{"formula": "tetragonal Ca₅Bi₃F", "sg": "I4/mcm", "xc": "r²SCAN+rVV10", "phonon cutoff frequency [cm⁻¹]": 316, "ωLO,max at Γ [cm⁻¹]": 314, "mean vibrational frequency [cm⁻¹]": 138, "Debye temperature from the mean phonon frequency [K]": 264, "largest phonon band gap [cm⁻¹]": 39, "vibrational zero-point energy [meV per atom]": 25.6}
{"formula": "orthorhombic AgSe₃I", "sg": "Pmna", "xc": "r²SCAN+rVV10", "phonon cutoff frequency [cm⁻¹]": 267, "mean vibrational frequency [cm⁻¹]": 113, "Debye temperature from the mean phonon frequency [K]": 217, "largest phonon band gap [cm⁻¹]": 35, "vibrational zero-point energy [meV per atom]": 21.0, "mass-specific isochoric heat capacity at 298 K [kJ/(kg K)]": 0.255}
{"formula": "MgSc2Te4", "sg": "Fd-3m", "xc": "r²SCAN+rVV10", "phonon cutoff frequency [cm⁻¹]": 276, "ωLO,max at Γ [cm⁻¹]": 276, "mean vibrational frequency [cm⁻¹]": 140, "Debye temperature from the mean phonon frequency [K]": 269, "largest phonon band gap [cm⁻¹]": 17, "vibrational zero-point energy [meV per atom]": 26.1}
{"formula": "perovskite KCoF3", "sg": "Pm-3m", "xc": "r²SCAN+U", "remark": "may be too low, without LO-TO splitting", "phonon cutoff frequency [cm⁻¹]": 539}
{"formula": "FeB-type MnB", "xc": "r²SCAN", "phonon cutoff frequency [cm⁻¹]": 782, "mean vibrational frequency [cm⁻¹]": 437, "Debye temperature from the mean phonon frequency [K]": 838, "largest phonon band gap [cm⁻¹]": 144, "vibrational zero-point energy [meV per atom]": 81.2, "mass-specific isochoric heat capacity at 298 K [kJ/(kg K)]": 0.526, "lab value": "Debye temperature 356 K (calorimetric, low-temperature specific heat)"}
{"formula": "rhombohedral Ni₂GaSbO₆", "sg": "R3", "xc": "r²SCAN+U", "phonon cutoff frequency [cm⁻¹]": 716, "mean vibrational frequency [cm⁻¹]": 377, "Debye temperature from the mean phonon frequency [K]": 724, "largest phonon band gap [cm⁻¹]": 24, "vibrational zero-point energy [meV per atom]": 70.2, "mass-specific isochoric heat capacity at 298 K [kJ/(kg K)]": 0.462}
{"formula": "Hg4SeS3", "sg": "Pmn21", "xc": "r²SCAN+rVV10", "remark": "may be too low, without LO-TO splitting", "phonon cutoff frequency [cm⁻¹]": 282}
{"formula": "YCrTeO6", "sg": "P-31c", "xc": "r²SCAN+U", "phonon cutoff frequency [cm⁻¹]": 744, "mean vibrational frequency [cm⁻¹]": 399, "Debye temperature from the mean phonon frequency [K]": 765, "largest phonon band gap [cm⁻¹]": 64, "vibrational zero-point energy [meV per atom]": 74.2, "mass-specific isochoric heat capacity at 298 K [kJ/(kg K)]": 0.446}
{"formula": "monoclinic Sr₂GaTaO₆", "sg": "C2/m", "xc": "r²SCAN", "phonon cutoff frequency [cm⁻¹]": 854, "mean vibrational frequency [cm⁻¹]": 320, "Debye temperature from the mean phonon frequency [K]": 613, "largest phonon band gap [cm⁻¹]": 90, "vibrational zero-point energy [meV per atom]": 59.5, "mass-specific isochoric heat capacity at 298 K [kJ/(kg K)]": 0.382}
{"formula": "tetragonal PrFeGe₃", "sg": "I4mm", "xc": "r²SCAN", "phonon cutoff frequency [cm⁻¹]": 312, "mean vibrational frequency [cm⁻¹]": 156, "Debye temperature from the mean phonon frequency [K]": 299, "largest phonon band gap [cm⁻¹]": 44, "vibrational zero-point energy [meV per atom]": 29.0, "mass-specific isochoric heat capacity at 298 K [kJ/(kg K)]": 0.284}
{"formula": "orthorhombic CsPrZnTe₃", "sg": "Cmcm", "xc": "r²SCAN+rVV10", "phonon cutoff frequency [cm⁻¹]": 192, "ωLO,max at Γ [cm⁻¹]": 192, "mean vibrational frequency [cm⁻¹]": 93, "Debye temperature from the mean phonon frequency [K]": 179, "largest phonon band gap [cm⁻¹]": 0, "vibrational zero-point energy [meV per atom]": 17.3}
{"formula": "mawbyite (PbFe₂(AsO₄)₂(OH)₂)", "xc": "r²SCAN+U", "phonon cutoff frequency [cm⁻¹]": 3489, "ωLO,max at Γ [cm⁻¹]": 3489, "mean vibrational frequency [cm⁻¹]": 524, "Debye temperature from the mean phonon frequency [K]": 1005, "largest phonon band gap [cm⁻¹]": 2420, "vibrational zero-point energy [meV per atom]": 97.4}
{"formula": "tetragonal ordered Mg₀.₇₅Cd₀.₂₅Te", "sg": "P4̄m2", "xc": "r²SCAN+rVV10", "phonon cutoff frequency [cm⁻¹]": 288, "ωLO,max at Γ [cm⁻¹]": 288, "mean vibrational frequency [cm⁻¹]": 146, "Debye temperature from the mean phonon frequency [K]": 279, "largest phonon band gap [cm⁻¹]": 74, "vibrational zero-point energy [meV per atom]": 27.1}
{"formula": "LaCuO3", "sg": "R-3c", "xc": "r²SCAN", "phonon cutoff frequency [cm⁻¹]": 606, "mean vibrational frequency [cm⁻¹]": 301, "Debye temperature from the mean phonon frequency [K]": 578, "largest phonon band gap [cm⁻¹]": 0, "vibrational zero-point energy [meV per atom]": 56.0, "mass-specific isochoric heat capacity at 298 K [kJ/(kg K)]": 0.409}
{"formula": "monoclinic Ba₂YCu₅S₆", "sg": "C2/m", "xc": "r²SCAN", "phonon cutoff frequency [cm⁻¹]": 386, "ωLO,max at Γ [cm⁻¹]": 386, "mean vibrational frequency [cm⁻¹]": 165, "Debye temperature from the mean phonon frequency [K]": 317, "largest phonon band gap [cm⁻¹]": 38, "vibrational zero-point energy [meV per atom]": 30.7}
{"formula": "monoclinic Sr₂Ni(SeO₃)₂Cl₂", "sg": "P2₁/c", "xc": "r²SCAN+U", "phonon cutoff frequency [cm⁻¹]": 853, "ωLO,max at Γ [cm⁻¹]": 853, "mean vibrational frequency [cm⁻¹]": 294, "Debye temperature from the mean phonon frequency [K]": 565, "largest phonon band gap [cm⁻¹]": 142, "vibrational zero-point energy [meV per atom]": 54.7}